DFT results

- paraelectric LiNbO3: LDA cell volume V (hexagonal axes, Z = 6) 310.7 Å³, volume per atom 10.36 Å³
- Heusler Mn2VGa: PET-OMATPES (a learned potential that was trained on r²SCAN), at its own relaxed structure and not DFT's unit cell volume 221.6 Å³, number of atoms in the cell 16
- BaRhInSn in R3m: r²SCAN unit-cell volume (hexagonal axes, 12 atoms) 341.2 Å³
- Ta2Rh2In in I4/mmm: HSE conventional cell volume (Z = 2) 168.1 Å³
- AuPd5As in P4/mmm: SevenNet-0 (machine-learned potential) unit cell volume 115.7 Å³, number of atoms in the cell 7
- Ba3Sr3Ge2S2 in P-4m2: GGA-PBEsol volume of the conventional unit cell 368.6 Å³, number of formula units Z 1
- Ca2Y in Cmcm: r²SCAN volume of the unit cell (Z = 4) 465.7 Å³
- CeThO4 in I41/amd: r²SCAN unit-cell volume 337.0 Å³, number of atoms in the cell 24, volume per atom 14.04 Å³
- Sc2S2Se in R-3m: optB88-vdW volume of the unit cell (hexagonal axes) 335.6 Å³, number of formula units Z 3
- BaCuAs in I41md: r²SCAN+rVV10 unit-cell volume 293.6 Å³, number of formula units Z 4
- Rb2UI6 in P21/c: r²SCAN+U unit cell volume (Z = 2) 862.7 Å³, volume per atom 47.93 Å³
- Pt9Te7 in R3m: r²SCAN+rVV10 unit cell volume (hexagonal axes) 1027 Å³, number of atoms in the cell 48